compound, space group, case, functional, result
VCdTlO4, P21/m, -, r2SCAN+rVV10 shifted to the HSE06 gap, n_b(589 nm) 2.09; index of refraction at 589 nm along a principal axis tilted 7° from a 2.17; refractive index at 589 nm for light polarized nearly perpendicular to the ab plane 2.19
AlN, -, sulfur-zinc pair (SN–ZnAl), HSE06, E_b (positive means attraction) for E_F at the VBM 0.32 eV; E_b (positive means attraction) for E_F at midgap 1.02 eV; E_b (positive means attraction) for E_F at the CBM 0.71 eV; E_b (positive means attraction) for neutral defects 5.41 eV